Calculated properties

At the MACE-MPA-0 (machine-learned potential) level, MnPSe in Pmn2_1, No. 31 (remark: doubtful: it relaxed to a cell whose proportions differ from the given one's by over 8%) shows a cell volume V of 94.78 Å³, a number of formula units Z of 2 and a volume per atom of 15.80 Å³.
According to GGA-PBEsol, FeWB4 in Immm has a conventional cell volume of 98.30 Å³ and a number of formula units Z of 2.